| crystal | space group | method | result |
|---|---|---|---|
| RhPd3 | I4/mmm | r2SCAN + spin-orbit coupling | MAE per unit volume 1.33 MJ/m³; magnetocrystalline anisotropy energy 0.49 meV per magnetic atom; anisotropy field 6.5 T; magnetic hardness parameter 2.50; theoretical limit of the magnetic energy product (BH)_max 53 kJ/m³; magnetization due to electron spin 0.52 T |
| Ni6RhPt5 | Immm | r2SCAN + spin-orbit coupling | MAE per unit volume 5.04 MJ/m³; magnetocrystalline anisotropy energy 0.70 meV per magnetic atom; anisotropy field 20 T; magnetic hardness parameter 4.04; theoretical limit of the magnetic energy product (BH)_max 77 kJ/m³; magnetization due to electron spin 0.62 T |
| La2MnSb4 | P-4m2 | r2SCAN + spin-orbit coupling | MAE per unit volume -0.56 MJ/m³; magnetocrystalline anisotropy energy -0.71 meV per magnetic atom; magnetization due to electron spin 0.27 T |
| FeCu4Al5 | P4/mmm | r2SCAN + spin-orbit coupling | MAE per unit volume 0.043 MJ/m³; magnetocrystalline anisotropy energy 0.034 meV per magnetic atom |
| Zr2Co3Ga4 | Fmmm | r2SCAN + spin-orbit coupling | MAE per unit volume 0.21 MJ/m³; magnetocrystalline anisotropy energy 0.059 meV per magnetic atom |
| CaCrGe3 | P6_3/mmc | r2SCAN + spin-orbit coupling | MAE per unit volume 0.28 MJ/m³; magnetocrystalline anisotropy energy 0.16 meV per magnetic atom |
| Mn3Pd4Sn | I4/mmm | r2SCAN + spin-orbit coupling | MAE per unit volume -0.54 MJ/m³; magnetocrystalline anisotropy energy -0.14 meV per magnetic atom; magnetization due to electron spin 0.43 T |
| FeNiPt6 | P4/mmm | r2SCAN + spin-orbit coupling | MAE per unit volume -0.86 MJ/m³; magnetocrystalline anisotropy energy -0.31 meV per magnetic atom; magnetization due to electron spin 0.63 T |